Calculated properties

- amorphous Nb31Hf30La26Y13 oxide: r²SCAN (remark: a learned potential made the glass) low-frequency dielectric constant 21.595
- monoclinic hafnium oxide [No. 14], Hᵢ–V(O) complex: HSE (remark: at or just beyond a band edge in HSE06) charge-state transition level (2-/3-) referenced to the VBM 5.75 eV, charge-state transition level (2-/3-) under the CBM -0.06 eV